Compound; Space group; Theory; Result
matlockite-type bismuth chloride oxide; -; LAK; "volume of the conventional unit cell 118.7 Å³; number of formula units Z 2; volume per atom 19.79 Å³"
Si6O; P-31m, no. 162; rev-vdW-DF2; "volume of the conventional unit cell 98.94 Å³; number of formula units Z 1"
Mg11Ni24VO36; Cmmm; r2SCANh; "volume of the conventional unit cell 1309 Å³; number of atoms in the cell 144"
LaMn2GeN; Cmcm, no. 63; DFT (r2SCAN); volume of the conventional unit cell (Z = 4) 333.2 Å³
GaAlO3; R3c, no. 161; hybrid DFT (HSE06); "volume of the conventional unit cell (hexagonal axes) 270.6 Å³; number of atoms in the cell 30; volume per atom 9.020 Å³"
Ca6S2OCl6; P-31m, no. 162; PBEsol+D3; volume of the conventional unit cell (Z = 1) 342.9 Å³
PbFCl-type lanthanum fluoride sulfide; -; PET-MAD-S 1.6 (machine-learned potential); "volume of the conventional unit cell 114.7 Å³; number of formula units Z 2"
Sr2SnO2SeS; Cm, no. 8; DFT (r2SCAN); "volume of the conventional unit cell (14 atoms) 290.8 Å³; volume per atom 20.77 Å³"
HfMn2P2; I4/mmm; DFT (r2SCAN); "volume of the conventional unit cell 128.9 Å³; number of formula units Z 2"
Hf6Si2B; P-62m, no. 189; DFT (r2SCAN); "volume of the conventional unit cell 160.6 Å³; number of atoms in the cell 9; volume per atom 17.84 Å³"
Zr2N2O; I4/mmm, no. 139; DFT (r2SCAN); "volume of the conventional unit cell 178.2 Å³; number of atoms in the cell 10"
MgUI6; C2/c, no. 15; r2SCAN+rVV10; "volume of the conventional unit cell 1300 Å³; number of formula units Z 4; volume per atom 40.61 Å³"
BaDy2NiO5; Immm; MACE-MPA-0 (machine-learned potential); volume of the conventional unit cell (Z = 2) 251.7 Å³
Y3C; R-3m; DFT (r2SCAN); "volume of the conventional unit cell (hexagonal axes) 309.3 Å³; number of formula units Z 3"
cubic cesium germanium trichloride; Pm-3m, no. 221; DFT-PBEsol; "volume of the conventional unit cell 140.4 Å³; number of formula units Z 1"
Sc3AlN; Cmmm, no. 65; DFT (LDA); "volume of the conventional unit cell (20 atoms) 326.9 Å³; volume per atom 16.35 Å³"
Ti4VC2N3; R3m, no. 160; PET-OMat-S (machine-learned potential); volume of the conventional unit cell (hexagonal axes, Z = 3) 290.1 Å³
Li2Si2O5·10H2O; C2, no. 5; DFT (r2SCAN); volume of the conventional unit cell (Z = 2) 599.0 Å³
MoRhNi2; P3m1, no. 156; DFT-PBEsol; "volume of the conventional unit cell 50.47 Å³; number of formula units Z 1; volume per atom 12.62 Å³"
HgHfS2; R3m, no. 160; r2SCAN+rVV10; "volume of the conventional unit cell (hexagonal axes) 296.4 Å³; number of atoms in the cell 12"
HoRu2Ge2; I4/mmm, no. 139; DFT (r2SCAN); volume of the conventional unit cell (Z = 2) 174.9 Å³
MgGaAlSe2STe; P1, no. 1; DFT-PBEsol; "volume of the conventional unit cell 180.8 Å³; number of formula units Z 1"
rorisite (CaFCl); P4/nmm, no. 129; PET-OMAD-S+D3(BJ) (machine-learned potential); "volume of the conventional unit cell 96.53 Å³; number of formula units Z 2; volume per atom 16.09 Å³"
Sc4FeZn3; P4/mmm, no. 123; DFT (r2SCAN); "volume of the conventional unit cell 140.6 Å³; number of atoms in the cell 8"
Ba2Lu2O5; Pbam, no. 55; DFT (r2SCAN); "volume of the conventional unit cell 308.2 Å³; number of formula units Z 2; volume per atom 17.12 Å³"
Nb2O3F3; P-3m1, no. 164; r2SCAN+rVV10; "volume of the conventional unit cell 406.1 Å³; number of atoms in the cell 24"
GaPd6Te; P4/mmm, no. 123; DFT (r2SCAN); "volume of the conventional unit cell (Z = 1) 125.3 Å³; volume per atom 15.66 Å³"
Ni2GeSi; Pmc2_1, no. 26; DFT-PBEsol; "volume of the conventional unit cell 99.77 Å³; number of formula units Z 2"
Ga3AlNSbAs2; Pm, no. 6; r2SCAN+D4; volume of the conventional unit cell (Z = 1) 162.3 Å³
Ta2WMo2; Fmmm, no. 69; DFT-PBEsol; volume of the conventional unit cell (20 atoms) 324.5 Å³
SrGaSn; P6_3/mmc, no. 194; DFT (r2SCAN); "volume of the conventional unit cell 341.0 Å³; number of atoms in the cell 12"
Na2TaNbO6; C2, no. 5; MACE-MPA-0+D3(BJ) (machine-learned potential); "volume of the conventional unit cell (20 atoms) 272.5 Å³; volume per atom 13.63 Å³"